[r2SCAN+rVV10] KGa3SnP4 in P3m1, no. 156: density = 3.98 g/cm³, energy above competing phases = 28 meV/atom, cohesive energy = 3.54 eV/atom